When Pd$_{4}$Cu$_{2}$Ga in P1 is calculated with DFT-r2SCAN, the electrons per atom (filled shells, Ga 4p) is 2.1 and the band centre from the Fermi level (filled shells, Ga 4p) is -4.01 eV. When W3Mo in P2/m is calculated with DFT-r2SCAN, the electrons per atom (filled shells, W 5d) is 4.9, the band centre from the Fermi level (filled shells, W 5d) is -3.21 eV, the electrons per atom (filled shells, Mo 4d) is 5.2 and the band centre from the Fermi level (filled shells, Mo 4d) is -3.14 eV. When TiPd$_{3}$Au in P$\bar{1}$ is calculated with DFT-r2SCAN, the electrons per atom (filled shells, Ti 3d) is 2.7, the band centre from the Fermi level (filled shells, Ti 3d) is -2.62 eV, the electrons per atom (filled shells, Pd 4d) is 9.3, the band centre from the Fermi level (filled shells, Pd 4d) is -3.10 eV, the electrons per atom (filled shells, Au 5d) is 9.6 and the band centre from the Fermi level (filled shells, Au 5d) is -5.02 eV. When Cs$_{2}$Ba$_{3}$Cu$_{2}$Sb$_{2}$S$_{10}$ in C2/m is calculated with r²SCAN+rVV10, the electrons per atom (filled shells, Sb 5s) is 1.7, the band centre from the valence band top (filled shells, Sb 5s) is -9.18 eV, the electrons per atom (filled shells, Sb 5p) is 2.7, the electrons per atom (filled shells, S 3p) is 4.9 and the band centre from the valence band top (filled shells, S 3p) is -2.92 eV. We ran DFT-r2SCAN on LaPdAlN in P4/nmm and found that its electrons per atom (filled shells, Al 3p) is 1.7, its band centre from the Fermi level (filled shells, Al 3p) is -3.22 eV, its electrons per atom (filled shells, N 2p) is 4.1 and its band centre from the Fermi level (filled shells, N 2p) is -3.32 eV. We ran r²SCAN+rVV10 on C$_{4}$H$_{8}$Li$_{2}$N$_{8}$O$_{10}$ in P$\bar{1}$ and found that its electrons per atom (filled shells, H 1s) is 0.4 and its band centre from the valence band top (filled shells, H 1s) is -6.67 eV. When La6Sb2Te3Se in C2/m is calculated with r²SCAN+rVV10, the electrons per atom (filled shells, Sb 5p) is 3.7, the band centre from the Fermi level (filled shells, Sb 5p) is -2.51 eV, the electrons per atom (filled shells, Te 5s) is 1.6, the band centre from the Fermi level (filled shells, Te 5s) is -12.12 eV, the electrons per atom (filled shells, Te 5p) is 4.4 and the band centre from the Fermi level (filled shells, Te 5p) is -3.87 eV. We ran r²SCAN+U+rVV10 on NiSnF$_{4}$ in C2 and found that its electrons per atom (filled shells, Ni 3d) is 8.1, its band centre from the valence band top (filled shells, Ni 3d) is -2.70 eV, its electrons per atom (filled shells, Sn 5s) is 1.7, its band centre from the valence band top (filled shells, Sn 5s) is -3.63 eV, its electrons per atom (filled shells, Sn 5p) is 0.9 and its band centre from the valence band top (filled shells, Sn 5p) is -3.91 eV. We ran DFT-r2SCAN on Mg$_{2}$PdBi in P4/mmm and found that its electrons per atom (filled shells, Pd 4d) is 9.7, its band centre from the Fermi level (filled shells, Pd 4d) is -3.29 eV, its electrons per atom (filled shells, Bi 6s) is 1.9, its band centre from the Fermi level (filled shells, Bi 6s) is -11.11 eV, its electrons per atom (filled shells, Bi 6p) is 3.8 and its band centre from the Fermi level (filled shells, Bi 6p) is -3.17 eV. When Li4Pd2TlGe in P-4m2 is calculated with DFT-r2SCAN, the electrons per atom (filled shells, Pd 4d) is 9.4, the band centre from the Fermi level (filled shells, Pd 4d) is -3.10 eV, the electrons per atom (filled shells, Tl 6s) is 1.5, the band centre from the Fermi level (filled shells, Tl 6s) is -7.07 eV, the electrons per atom (filled shells, Tl 6p) is 2.6 and the band centre from the Fermi level (filled shells, Tl 6p) is -2.09 eV. We ran DFT-r2SCAN on PdGaGe in F$\bar{4}$3m and found that its electrons per atom (filled shells, Pd 4d) is 9.2, its band centre from the Fermi level (filled shells, Pd 4d) is -4.09 eV, its electrons per atom (filled shells, Ga 4s) is 1.2, its band centre from the Fermi level (filled shells, Ga 4s) is -6.51 eV, its electrons per atom (filled shells, Ga 4p) is 1.9 and its band centre from the Fermi level (filled shells, Ga 4p) is -4.06 eV. We ran DFT-r2SCAN on SrMg10Zn2 in Fmmm and found that its electrons per atom (filled shells, Zn 3d) is 10 and its band centre from the Fermi level (filled shells, Zn 3d) is -7.46 eV. When Mg2V3O8 in P63mc is calculated with r²SCAN+U, the electrons per atom (filled shells, V 3d) is 2.9, the band centre from the valence band top (filled shells, V 3d) is -3.68 eV, the electrons per atom (filled shells, O 2p) is 5.0 and the band centre from the valence band top (filled shells, O 2p) is -3.80 eV. We ran DFT-r2SCAN on La$_{8}$CoRh$_{2}$Pt in P2/m and found that its electrons per atom (filled shells, Rh 4d) is 8.3, its band centre from the Fermi level (filled shells, Rh 4d) is -2.88 eV, its electrons per atom (filled shells, Pt 5d) is 8.8 and its band centre from the Fermi level (filled shells, Pt 5d) is -3.91 eV. We ran r²SCAN+rVV10 on SrZrSb in P4/nmm and found that its electrons per atom (filled shells, Zr 4d) is 3.3, its band centre from the Fermi level (filled shells, Zr 4d) is -1.28 eV, its electrons per atom (filled shells, Sb 5s) is 1.6, its band centre from the Fermi level (filled shells, Sb 5s) is -9.69 eV, its electrons per atom (filled shells, Sb 5p) is 4.3 and its band centre from the Fermi level (filled shells, Sb 5p) is -2.95 eV. When C$_{6}$H$_{8}$ClNO$_{2}$ in P2$_{1}$/c is calculated with r²SCAN+rVV10, the electrons per atom (filled shells, N 2p) is 3.5, the band centre from the valence band top (filled shells, N 2p) is -6.42 eV, the electrons per atom (filled shells, Cl 3p) is 5.7 and the band centre from the valence band top (filled shells, Cl 3p) is -0.31 eV. When La$_{2}$CoNi in Amm2 is calculated with DFT-r2SCAN, the electrons per atom (filled shells, La 5d) is 2.4, the band centre from the Fermi level (filled shells, La 5d) is -1.84 eV, the electrons per atom (filled shells, La 4f) is 0.2, the band centre from the Fermi level (filled shells, La 4f) is -1.49 eV, the electrons per atom (filled shells, Co 3d) is 7.8 and the band centre from the Fermi level (filled shells, Co 3d) is -2.15 eV. When Cr$_{2}$CoB$_{2}$ in Immm is calculated with DFT-r2SCAN, the electrons per atom (filled shells, Cr 3d) is 5.1, the band centre from the Fermi level (filled shells, Cr 3d) is -2.56 eV, the electrons per atom (filled shells, Co 3d) is 7.8, the band centre from the Fermi level (filled shells, Co 3d) is -2.40 eV, the electrons per atom (filled shells, B 2p) is 2.6 and the band centre from the Fermi level (filled shells, B 2p) is -4.79 eV. When Cs$_{4}$VPo$_{4}$ in P4$_{2}$/nmc is calculated with r²SCAN+rVV10, the electrons per atom (filled shells, Cs 5p) is 6.0, the band centre from the valence band top (filled shells, Cs 5p) is -8.98 eV, the electrons per atom (filled shells, V 3d) is 3.7, the band centre from the valence band top (filled shells, V 3d) is -1.66 eV, the electrons per atom (filled shells, Po 6p) is 4.9 and the band centre from the valence band top (filled shells, Po 6p) is -1.43 eV. When ZnInF$_{3}$ in Cmcm is calculated with r²SCAN+rVV10, the electrons per atom (filled shells, F 2p) is 5.7 and the band centre from the valence band top (filled shells, F 2p) is -5.83 eV. We ran DFT-r2SCAN on Ta$_{2}$GaC in R$\bar{3}$m and found that its electrons per atom (filled shells, C 2p) is 3.2 and its band centre from the Fermi level (filled shells, C 2p) is -5.50 eV. We ran DFT-r2SCAN on Pd$_{8}$InGa$_{2}$ in Immm and found that its electrons per atom (filled shells, Pd 4d) is 9.3, its band centre from the Fermi level (filled shells, Pd 4d) is -2.70 eV, its electrons per atom (filled shells, In 5s) is 1.1, its band centre from the Fermi level (filled shells, In 5s) is -6.27 eV, its electrons per atom (filled shells, In 5p) is 1.9 and its band centre from the Fermi level (filled shells, In 5p) is -3.71 eV. We ran DFT-r2SCAN on Cu$_{2}$InTeS$_{2}$ in Cc and found that its electrons per atom (filled shells, Cu 3d) is 9.7, its band centre from the Fermi level (filled shells, Cu 3d) is -2.29 eV, its electrons per atom (filled shells, In 5s) is 1.0, its band centre from the Fermi level (filled shells, In 5s) is -6.53 eV, its electrons per atom (filled shells, In 5p) is 1.6 and its electrons per atom (filled shells, Te 5s) is 1.8. When Sc$_{6}$AlP$_{2}$Se$_{3}$ in C2/m is calculated with DFT-r2SCAN, the electrons per atom (filled shells, Sc 3d) is 1.9, the band centre from the Fermi level (filled shells, Sc 3d) is -2.84 eV, the electrons per atom (filled shells, Al 3p) is 2.6, the band centre from the Fermi level (filled shells, Al 3p) is -1.45 eV, the electrons per atom (filled shells, P 3p) is 4.1 and the band centre from the Fermi level (filled shells, P 3p) is -3.43 eV.